When wurtzite ZnSe (P63mc) is calculated with LAK, the volume of the unit cell (Z = 2) is 95.05 Å³ and the volume per atom is 23.76 Å³.
We ran r²SCAN on Re2Al3Si (P4mm) and found that its unit cell volume (Z = 1) is 83.34 Å³.